Simulation summary

formula & symmetry & theory & result \\
\hline
NiRu & No. 166 & SevenNet-0 (machine-learned potential) & volume of the conventional unit cell (hexagonal axes) 75.44 Å³; number of atoms in the cell 6 \\
V$_{8}$ScGd$_{7}$F$_{48}$ & No. 225 & r2SCAN+U & unit-cell volume 4518 Å³; number of atoms in the cell 256 \\